First-principles data

[r²SCAN] monoclinic Ba4HgSi [P21/m]: unit cell volume (Z = 2) = 489.2 Å³
[MACE-MPA-0 (machine-learned potential)] rhombohedral Mo3Fe3In2 [R-3m]: unit cell volume (hexagonal axes, 24 atoms) = 364.5 Å³